Crystal; Symmetry; Functional; Result
O3-sodium chromite; R3̄m, #166; r2SCAN+U; "square root of the per-axis mean-square displacement (MSD) of Na at 0 K 0.057 Å; square root of the per-axis mean-square displacement (MSD) of Cr at 0 K 0.035 Å; square root of the per-axis mean-square displacement (MSD) of O at 0 K 0.050 Å"
CrPSe₃S; C2/m, #12; r2SCAN+rVV10; "square root of the per-axis mean-square displacement (MSD) of Cr at 0 K 0.044 Å; square root of the per-axis mean-square displacement (MSD) of P at 0 K 0.047 Å; square root of the per-axis mean-square displacement (MSD) of Se at 0 K 0.046 Å; square root of the per-axis mean-square displacement (MSD) of S at 0 K 0.051 Å"
Mg2VO3; P-3m1; r2SCAN+U; "square root of the per-axis mean-square displacement (MSD) of Mg at 0 K 0.047 Å; square root of the per-axis mean-square displacement (MSD) of V at 0 K 0.037 Å; square root of the per-axis mean-square displacement (MSD) of O at 0 K 0.051 Å"
beta-strontium orthosilicate; -; DFT-r2SCAN; "square root of the per-axis mean-square displacement (MSD) of Sr at 0 K 0.041 Å; square root of the per-axis mean-square displacement (MSD) of Si at 0 K 0.041 Å; square root of the per-axis mean-square displacement (MSD) of O at 0 K 0.061 Å"
ZrBa₄Se₆; R3̄c, #167; r2SCAN+rVV10; "square root of the per-axis mean-square displacement (MSD) of Ba at 0 K 0.041 Å; square root of the per-axis mean-square displacement (MSD) of Zr at 0 K 0.040 Å; square root of the per-axis mean-square displacement (MSD) of Se at 0 K 0.045 Å"
Ir₂CaP₂; P3₂21, #154; DFT-r2SCAN; "square root of the per-axis mean-square displacement (MSD) of Ca at 0 K 0.053 Å; square root of the per-axis mean-square displacement (MSD) of Ir at 0 K 0.029 Å; square root of the per-axis mean-square displacement (MSD) of P at 0 K 0.043 Å"
ZrMnO₃; R3c, #161; r2SCAN+U; "square root of the per-axis mean-square displacement (MSD) of Mn at 0 K 0.044 Å; square root of the per-axis mean-square displacement (MSD) of Zr at 0 K 0.033 Å; square root of the per-axis mean-square displacement (MSD) of O at 0 K 0.056 Å"
dissakisite CaLaMgAl₂Si₃O₁₃H; -; DFT-r2SCAN; square root of the per-axis mean-square displacement (MSD) of O at 0 K 0.054 Å
Nb3Sb2Te5; I-43m; DFT-r2SCAN; "square root of the per-axis mean-square displacement (MSD) of Nb at 0 K 0.032 Å; square root of the per-axis mean-square displacement (MSD) of Sb at 0 K 0.034 Å; square root of the per-axis mean-square displacement (MSD) of Te at 0 K 0.033 Å"
YbCs₂Cl₄; I4/mmm, #139; r2SCAN+rVV10; "square root of the per-axis mean-square displacement (MSD) of Cs at 0 K 0.053 Å; square root of the per-axis mean-square displacement (MSD) of Yb at 0 K 0.038 Å; square root of the per-axis mean-square displacement (MSD) of Cl at 0 K 0.071 Å"
cubic Li3Bi; Fm-3m; DFT-r2SCAN; "square root of the per-axis mean-square displacement (MSD) of Li at 0 K 0.105 Å; square root of the per-axis mean-square displacement (MSD) of Bi at 0 K 0.038 Å"
Al₂Ca₄Si₂O₁₁; C2, #5; DFT-r2SCAN; "square root of the per-axis mean-square displacement (MSD) of Ca at 0 K 0.049 Å; square root of the per-axis mean-square displacement (MSD) of Al at 0 K 0.042 Å; square root of the per-axis mean-square displacement (MSD) of Si at 0 K 0.039 Å; square root of the per-axis mean-square displacement (MSD) of O at 0 K 0.057 Å"
Ca₅SrS₆; C2/m, #12; DFT-r2SCAN; "square root of the per-axis mean-square displacement (MSD) of Sr at 0 K 0.041 Å; square root of the per-axis mean-square displacement (MSD) of Ca at 0 K 0.051 Å; square root of the per-axis mean-square displacement (MSD) of S at 0 K 0.052 Å"
ZrScCuS₄; Imma, #74; DFT-r2SCAN; "square root of the per-axis mean-square displacement (MSD) of Cu at 0 K 0.050 Å; square root of the per-axis mean-square displacement (MSD) of Sc at 0 K 0.047 Å; square root of the per-axis mean-square displacement (MSD) of Zr at 0 K 0.040 Å; square root of the per-axis mean-square displacement (MSD) of S at 0 K 0.050 Å"
A15 CoV₃; -; DFT-r2SCAN; "square root of the per-axis mean-square displacement (MSD) of V at 0 K 0.039 Å; square root of the per-axis mean-square displacement (MSD) of Co at 0 K 0.038 Å"
pseudocubic Si₃P₄; P4̄3m, #215; DFT-r2SCAN; "square root of the per-axis mean-square displacement (MSD) of Si at 0 K 0.048 Å; square root of the per-axis mean-square displacement (MSD) of P at 0 K 0.049 Å"